{"compound": "amorphous SiON (40.2 at.% Si, 18.5 at.% O and 41.3 at.% N)", "method": "r2SCAN+rVV10", "remark": "a learned potential made the glass", "⟨Z*⟩ of N [e]": -2.29, "⟨Z*⟩ of O [e]": -1.94, "⟨Z*⟩ of Si [e]": 3.24}
{"compound": "amorphous silicon phosphorus titanium oxide (P/(Si+P+Ti) = 0.3, Ti/(Si+P+Ti) = 0.16)", "method": "r2SCAN+rVV10", "remark": "a learned potential made the glass", "⟨Z*⟩ of O [e]": -1.70, "⟨Z*⟩ of P [e]": 3.66, "⟨Z*⟩ of Si [e]": 3.50, "⟨Z*⟩ of Ti [e]": 4.26}
{"compound": "amorphous bismuth tantalum oxide (Ta/(Bi+Ta) = 0.5)", "method": "r2SCAN+rVV10", "remark": "a learned potential made the glass", "⟨Z*⟩ of Bi [e]": 4.24, "⟨Z*⟩ of O [e]": -2.60, "⟨Z*⟩ of Ta [e]": 6.06}
{"compound": "amorphous IZO (In:Zn = 73:27)", "method": "r2SCAN+rVV10", "remark": "a learned potential made the glass", "⟨Z*⟩ of In [e]": 3.22, "⟨Z*⟩ of O [e]": -2.14, "⟨Z*⟩ of Zn [e]": 2.14}
{"compound": "amorphous AlSiCaON (16.6 at.% Al, 16.6 at.% Si, 8.3 at.% Ca, 42 at.% O and 16.4 at.% N)", "method": "r2SCAN+rVV10", "remark": "a learned potential made the glass", "⟨Z*⟩ of Al [e]": 2.64, "⟨Z*⟩ of Ca [e]": 2.42, "⟨Z*⟩ of N [e]": -2.18, "⟨Z*⟩ of O [e]": -1.88, "⟨Z*⟩ of Si [e]": 3.05}
{"compound": "amorphous SiBCaON (36.3 at.% Si, 2.5 at.% B, 2.5 at.% Ca, 18.8 at.% O and 40 at.% N)", "method": "r2SCAN+rVV10", "remark": "a learned potential made the glass", "⟨Z*⟩ of B [e]": 1.91, "⟨Z*⟩ of Ca [e]": 2.43, "⟨Z*⟩ of N [e]": -2.28, "⟨Z*⟩ of O [e]": -1.94, "⟨Z*⟩ of Si [e]": 3.22}
{"compound": "amorphous Zr-Te-O (cation ratio Zr:Te = 50:50)", "method": "r2SCAN+rVV10", "remark": "a learned potential made the glass", "⟨Z*⟩ of O [e]": -2.34, "⟨Z*⟩ of Te [e]": 4.13, "⟨Z*⟩ of Zr [e]": 5.27}
{"compound": "amorphous IGZO (Zn:In:Ga = 57:29:14)", "method": "r2SCAN+rVV10", "remark": "a learned potential made the glass", "⟨Z*⟩ of Ga [e]": 2.89, "⟨Z*⟩ of In [e]": 3.20, "⟨Z*⟩ of O [e]": -2.08, "⟨Z*⟩ of Zn [e]": 2.10}
{"compound": "amorphous Hf85Ba15 oxide", "method": "r2SCAN+rVV10", "remark": "a learned potential made the glass", "⟨Z*⟩ of Ba [e]": 2.84, "⟨Z*⟩ of Hf [e]": 4.86, "⟨Z*⟩ of O [e]": -2.46}
{"compound": "amorphous SiCaBON (33 at.% Si, 3.1 at.% Ca, 2.3 at.% B, 40.1 at.% O and 21.6 at.% N)", "method": "r2SCAN+rVV10", "remark": "a learned potential made the glass", "⟨Z*⟩ of B [e]": 2.05, "⟨Z*⟩ of Ca [e]": 2.39, "⟨Z*⟩ of N [e]": -2.09, "⟨Z*⟩ of O [e]": -1.78, "⟨Z*⟩ of Si [e]": 3.17}
{"compound": "amorphous Se-S-Ge-Ag (28 at.% S, 17 at.% Ge and 5 at.% Ag, balance Se)", "method": "r2SCAN+rVV10", "remark": "a learned potential made the glass", "⟨Z*⟩ of Ag [e]": 0.88, "⟨Z*⟩ of Ge [e]": 2.53, "⟨Z*⟩ of S [e]": -0.94, "⟨Z*⟩ of Se [e]": -0.42}
{"compound": "amorphous Si84Al16 oxynitride with 59% N", "method": "r2SCAN+rVV10", "remark": "a learned potential made the glass", "⟨Z*⟩ of Al [e]": 2.80, "⟨Z*⟩ of N [e]": -2.28, "⟨Z*⟩ of O [e]": -1.94, "⟨Z*⟩ of Si [e]": 3.25}